## Ga4TeSe3 (P3m1)
LDA results
cell volume V: 201.4 Å³
number of formula units Z: 1

## PtHg2Zn3 (P4/mmm)
HSE06 results
unit-cell volume: 104.9 Å³
number of atoms in the cell: 6

## GaNi5P (P4/mmm)
SevenNet-l3i5 (machine-learned potential) results
unit cell volume (Z = 1): 81.02 Å³
volume per atom: 11.57 Å³

## WV4 (R-3m)
r2SCAN results
unit cell volume (hexagonal axes): 207.2 Å³
number of atoms in the cell: 15

## Al2Mg3S6 (R3)
r2SCAN0 results
cell volume (hexagonal axes): 750.4 Å³
number of formula units Z: 3

## GeTiO4 (P-4m2)
PBEsol results
volume of the unit cell (6 atoms): 58.23 Å³
volume per atom: 9.705 Å³

## Al3PAsBi (Imm2)
PBEsol results
unit cell volume (Z = 2): 295.8 Å³

## CuAgLa2 (Amm2)
HSE06 results
unit cell volume (Z = 2): 220.8 Å³

## WBaRa2O6 (Fm-3m)
r2SCAN results
cell volume: 709.2 Å³
number of formula units Z: 4
volume per atom: 17.73 Å³

## ordered Mo3Ga0.5Al0.5 (Pm-3)
MACE-MPA-0 (machine-learned potential) results
unit cell volume (8 atoms): 122.9 Å³
volume per atom: 15.37 Å³

## In2GeSTe2 (Fmm2)
HSE06 results
unit cell volume: 638.7 Å³
number of formula units Z: 4

## B2PSb (R3m)
PET-OMAD-S (machine-learned potential) results
unit cell volume (hexagonal axes): 349.9 Å³
number of atoms in the cell: 24

## Al4YLa3O12 (Im-3m)
r2SCAN results
unit-cell volume (40 atoms): 425.6 Å³

## CaB2C2 (I4/mcm)
r2SCAN+rVV10 results
unit cell volume (20 atoms): 209.4 Å³

## PbSiC2 (I-42d)
PBE+D3(BJ) results
unit-cell volume (16 atoms): 219.5 Å³

## LaRu2P2 (Fmmm)
PET-OMat-S (machine-learned potential) results
conventional cell volume (Z = 4): 356.1 Å³
volume per atom: 17.80 Å³